DFT results

Q: What does SG4 give for Rh4NiPdZn6 (I4/mmm)?
A: The cell volume (24 atoms) is 312.5 Å³.

Task: estimate the r2SCAN+rVV10 result for monoclinic Ru2OBr2Cl4 (C2/m).
Answer: cell volume 398.2 Å³, number of formula units Z 2 and volume per atom 22.12 Å³